First-principles data

We ran r²SCAN on americium sulfide (AmS2) (P2_1/c) and found that its unit-cell volume is 255.6 Å³ and its number of atoms in the cell is 12.

When Ti3SiO8 (P21/m) is calculated with r2SCAN+U, the unit-cell volume (Z = 2) is 252.5 Å³.

When ZnGa3Al4 intermetallic (P4/mmm) is calculated with r²SCAN, the unit-cell volume (Z = 1) is 129.5 Å³.

When NiGaSn intermetallic (F-43m) is calculated with LDA, the unit-cell volume is 198.4 Å³, the number of atoms in the cell is 12 and the volume per atom is 16.54 Å³.

We ran r2SCAN+D4 on titanium niobium bromide (TiNb2Br6) (P1) and found that its unit-cell volume is 468.7 Å³, its number of formula units Z is 2 and its volume per atom is 26.04 Å³.

When Na5Au3 (I4/mcm) is calculated with r²SCAN, the unit-cell volume (32 atoms) is 737.6 Å³ and the volume per atom is 23.05 Å³.

We ran HSE06+D3(BJ) on Nb2TiSnS8 (P-1) and found that its unit-cell volume (12 atoms) is 232.1 Å³.

When SnGe3 (R3m) is calculated with GGA-PBEsol, the unit-cell volume (hexagonal axes, 24 atoms) is 616.8 Å³.

When Ca4YO10B3 (Cm) is calculated with r²SCAN, the unit-cell volume is 445.3 Å³ and the number of atoms in the cell is 36.

When In4TeS (C2/m) is calculated with GGA-PBEsol, the unit-cell volume is 635.9 Å³ and the number of formula units Z is 4.

When MnP-type WP (Pnma) is calculated with r²SCAN, the unit-cell volume (Z = 4) is 116.3 Å³ and the volume per atom is 14.54 Å³.

We ran MACE-MPA-0 (machine-learned potential) on GeSiO4 (P2_1/c) and found that its unit-cell volume (12 atoms) is 106.4 Å³.

We ran GGA-PBEsol on Be (P6_3/mmc) and found that its unit-cell volume is 15.68 Å³ and its number of atoms in the cell is 2.

When PtIr2Si2 (P-3m1) is calculated with r²SCAN, the unit-cell volume (5 atoms) is 72.76 Å³.

When Ge3SSeTe (Cm) is calculated with MACE-MPA-0 (machine-learned potential), the unit-cell volume is 292.7 Å³ and the number of formula units Z is 2.

When Sn3Pb3S2Te4 (Pm) is calculated with N12, the unit-cell volume (12 atoms) is 369.9 Å³.

We ran GGA-PBEsol on lithium calcium aluminum oxide (LiCa2AlO4) (I-42m) and found that its unit-cell volume is 221.4 Å³, its number of atoms in the cell is 16 and its volume per atom is 13.84 Å³.

We ran LDA on potassium gold chloride (KAuCl4) (P2_1/c) and found that its unit-cell volume (Z = 4) is 597.8 Å³ and its volume per atom is 24.91 Å³.

When copper titanium silicide (CuTi2Si2) (C2/m) is calculated with PET-OMat-S (machine-learned potential), the unit-cell volume (20 atoms) is 287.1 Å³.

When hafnium tin chloride (HfSnCl8) (P2) is calculated with LDA, the unit-cell volume (Z = 1) is 248.5 Å³.

We ran GGA-PBE on Al2SbAs (P-4m2) (remark: doubtful) and found that its unit-cell volume (4 atoms) is 107.1 Å³.

We ran GGA-PBEsol on calcite CaCO3 (R-3c) and found that its unit-cell volume (hexagonal axes, Z = 6) is 365.9 Å³ and its volume per atom is 12.20 Å³.

We ran HSE on ZnCa2AsN (P2_1/m) and found that its unit-cell volume (Z = 2) is 197.6 Å³.

We ran GFN1-xTB (tight binding) on Ge9Sn (Cm) and found that its unit-cell volume (20 atoms) is 501.9 Å³.

When Cd2ZnSe3 (Cc) is calculated with HSE, the unit-cell volume (Z = 4) is 645.3 Å³.

When Y6NbSe12 (R-3) is calculated with r²SCAN, the unit-cell volume (hexagonal axes, 57 atoms) is 1527 Å³ and the volume per atom is 26.79 Å³.

When ScAgGa intermetallic (P-62m) is calculated with GGA-PBEsol, the unit-cell volume (9 atoms) is 160.7 Å³ and the volume per atom is 17.86 Å³.

When In2BN3 (Cmc2_1) is calculated with PET-OMAD-S+D3(BJ) (machine-learned potential), the unit-cell volume (24 atoms) is 267.4 Å³.

When barium strontium arsenide (BaSr2As6) (Cmmm) is calculated with r2SCAN+rVV10, the unit-cell volume is 486.2 Å³ and the number of atoms in the cell is 18.

We ran r²SCAN on yttrium rhodium indium arsenide (YRh5InAs2) (P4/mmm) and found that its unit-cell volume is 147.9 Å³ and its number of formula units Z is 1.

We ran r2SCAN+D3(BJ)-ATM on TiGa2Al3 intermetallic (P-4m2) and found that its unit-cell volume is 98.10 Å³ and its number of atoms in the cell is 6.

We ran r²SCAN on layered perovskite ZnK2F4 and found that its unit-cell volume (14 atoms) is 213.6 Å³.